Sr2Ni4GeSi (P-3m1), (10-10) surface, 3.5 Å film
functional: r²SCAN
average nearest-neighbour interatomic distance: 2.457 Å
z_max − z_min of the slab's atomic positions: 2.231 Å
shortest interatomic distance: 2.269 Å

TiCu₃ (Fm-3m), in the VCu₃ lattice
functional: r²SCAN
average nearest-neighbour interatomic distance: 2.491 Å
mean bond length between the Ti site and its 8 nearest neighbours: 2.491 Å

BaCd₂Pd (Cmcm), in the BaMg₂Pd lattice
functional: r²SCAN
average nearest-neighbour interatomic distance: 2.927 Å
mean bond length between the Cd site and its 6 nearest neighbours: 2.983 Å

Mg₃Ir₂PtIn₃ (P-62m), (10-10) face, 19.7 Å thick layer
functional: r²SCAN
average nearest-neighbour interatomic distance: 2.704 Å
z_max − z_min of the slab's atomic positions: 18.42 Å
shortest interatomic distance: 2.597 Å

SnGe₄C (Cm), -1.5% strain along [001], no Poisson relaxation
functional: r²SCAN
average nearest-neighbour interatomic distance: 2.198 Å
shortest bond length from C to its first coordination sphere: 1.984 Å
longest C–X distance (X = first-shell neighbor): 2.202 Å

ZnSnAsP (I212121), +3.6% uniaxial strain along [100], other dimensions held
functional: HSE06
average nearest-neighbour interatomic distance: 2.487 Å
shortest bond length from P to its first coordination sphere: 2.440 Å
longest P–X distance (X = first-shell neighbor): 2.558 Å

TiPdNiAu, film, in (100) orientation,, thickness ~8 Å, Ag replacing the outermost Au atoms
functional: PBEsol
average nearest-neighbour interatomic distance: 2.602 Å
z_max − z_min of the atomic positions: 6.268 Å
d_NN between a substituted site and the rest of the film: 2.761 Å

As₂STe₂ (P2/m), in the Sb₂STe₂ lattice
functional: r²SCAN+D3(BJ)
average nearest-neighbour interatomic distance: 2.675 Å
mean bond length between the As site and its 6 nearest neighbours: 2.891 Å

MgO (P3m1), in the ZnO lattice
functional: r²SCAN
average nearest-neighbour interatomic distance: 1.969 Å
mean bond length between the Mg site and its 4 nearest neighbours: 1.972 Å

ZrGeO₄ (Cmmm), biaxially strained by +1.6% in the (010) plane, cell otherwise fixed
functional: HSE06
average nearest-neighbour interatomic distance: 1.962 Å
shortest bond length from Ge to its first coordination sphere: 1.915 Å
longest Ge–X distance (X = first-shell neighbor): 1.971 Å

W₅Ta (P4/mmm), biaxially strained by +2% in the (001) plane, cell otherwise fixed
functional: r²SCAN
average nearest-neighbour interatomic distance: 2.791 Å
shortest bond length from Ta to its first coordination sphere: 2.830 Å
longest Ta–X distance (X = first-shell neighbor): 2.830 Å

V3CuN (Pm-3m), on the lattice of Co3CuN
functional: r²SCAN
average nearest-neighbour interatomic distance: 2.016 Å
mean bond length between the V site and its 2 nearest neighbours: 1.862 Å